| Formula | Space group | Theory | Result |
|---|---|---|---|
| MgMnTe$_2$ | No. 33 | r²SCAN+rVV10 | volume of the conventional unit cell (Z = 4) 515.5 Å³ |
| YZrFe$_4$ | No. 216 | PBEsol | unit-cell volume (24 atoms) 349.3 Å³ |
| MgMn$_2$Bi$_2$ | No. 164 | r²SCAN+rVV10 | cell volume V (Z = 1) 127.8 Å³ |
| YZnON | No. 156 | r2SCAN | volume of the conventional unit cell (4 atoms) 53.44 Å³ |
| HgPb3STe3 | R3m | PBEsol | unit cell volume (hexagonal axes, Z = 3) 941.9 Å³; volume per atom 39.24 Å³ |
| ZnAgGaTe3 | Cm | PBEsol | unit cell volume (12 atoms) 350.7 Å³ |
| Be2TeO5 | C2/c | r2SCAN | unit cell volume (32 atoms) 312.3 Å³ |
| Mg$_2$Sc$_6$O | No. 225 | r2SCAN | unit cell volume 752.7 Å³; number of formula units Z 4 |
| ThGeO4 | I41/amd | r2SCAN | volume of the conventional unit cell (24 atoms) 345.4 Å³ |
| HfZrSiO$_6$ | No. 1 | PBEsol | cell volume (Z = 1) 182.3 Å³; volume per atom 20.26 Å³ |
| ScGaAl$_2$N$_4$ | No. 111 | PET-MAD-S 1.6+D3(BJ) (machine-learned potential) | volume of the conventional unit cell (8 atoms) 92.17 Å³ |
| Zn$_3$SiGe$_2$C$_3$S$_3$ | No. 159 | PET-OMat-S (machine-learned potential) | volume of the unit cell 363.0 Å³; number of atoms in the cell 24; volume per atom 15.13 Å³ |
| SrAs$_2$S$_4$ | No. 1 | r2SCAN | unit-cell volume (7 atoms) 191.7 Å³ |
| Bi$_2$ScO$_6$ | No. 189 | r2SCAN | unit cell volume (Z = 1) 98.91 Å³ |
| Mn$_5$Co$_6$Al | No. 65 | r2SCAN | unit cell volume 273.8 Å³; number of atoms in the cell 24 |
| In$_4$Sb$_3$P | No. 215 | LDA | cell volume V 251.7 Å³; number of formula units Z 1; volume per atom 31.46 Å³ |